Computed values

Co3GaSnS2 (R-3m) | r2SCAN+rVV10 | magnetic moment 0.00 μB per formula unit
Sr4Fe3O10 (I4/mmm) | r²SCAN (remark: the magnetic order is undecided) | magnetic moment 11.72 μB per formula unit
Na3Li2CrO4 (Pmn21) | r²SCAN (remark: another spin order may be lower) | magnetic moment 3.0 μB per formula unit
ScZrN2 (scandium zirconium nitride) (R-3m, no. 166) | GGA-PBEsol | magnetic moment 0.00 μB per formula unit
ZnTeO4 (P21/c, no. 14) | r²SCAN | magnetic moment 0.00 μB per formula unit
Pu3Ru2In (P4/mmm) | GGA-PBE | magnetic moment 14.32 μB per formula unit
Sc5As3P (P63/mcm, no. 193) | r²SCAN (remark: the magnetic order is undecided) | magnetic moment 1.41 μB per formula unit
Sc5Ni2Sb (scandium nickel antimonide) (I4/mcm, no. 140) | r²SCAN (remark: the magnetic order is undecided) | magnetic moment 0.37 μB per formula unit
CrSb2 (chromium diantimonide) (Pnnm, no. 58) | rev-vdW-DF2 (remark: in its own antiferromagnetic order) | magnetic moment 0.00 μB per formula unit
Co2Pt (Pnma) | GGA-PBEsol | magnetic moment 3.87 μB per formula unit
LuGaF6 (lutetium gallium fluoride) (R-3, no. 148) | r²SCAN | magnetic moment 0.00 μB per formula unit
VSnO4 (Cmmm) | r²SCAN | magnetic moment 1.00 μB per formula unit
Li4PbSnS4 (P3m1) | HSEsol | magnetic moment 0.00 μB per formula unit
Ti2Pb3C3Sn2 (P3m1, no. 156) | GGA-PBEsol (remark: another spin order may be lower) | magnetic moment 2.39 μB per formula unit
intermetallic FeCoPtNi (Pmmm, no. 47) | GGA-PBE | magnetic moment 5.59 μB per formula unit
TaRuAs (tantalum ruthenium arsenide) (Pnma, no. 62) | GGA-PBEsol | magnetic moment 0.00 μB per formula unit
RbFeF4 (rubidium tetrafluoroferrate(III)) (P4/mmm, no. 123) | WC | magnetic moment 0.00 μB per formula unit
LiCaFeF6 (lithium calcium iron fluoride) (P1, no. 1) | r²SCAN | magnetic moment 0.00 μB per formula unit
SbFeNi2O6 (R3, no. 146) | r²SCAN (remark: other calculations of this phase find no net moment) | magnetic moment 5.0 μB per formula unit
Eu2Zn2P3 (europium zinc phosphide) (C2/m, no. 12) | r2SCAN+rVV10 | magnetic moment 13.96 μB per formula unit
GeSb2Se5 (P-1) | r2SCAN+rVV10 | magnetic moment 0.00 μB per formula unit
SrCaRuCuO6 (R3, no. 146) | TM (remark: doubtful: the cell isn't fully relaxed; another spin order may be lower) | magnetic moment 3.65 μB per formula unit
intermetallic AgGaAl2 (R-3m, no. 166) | r2SCAN+rVV10 | magnetic moment 0.00 μB per formula unit
CaZn15Nb8N24 (P1) | r2SCANh | magnetic moment 0.00 μB per formula unit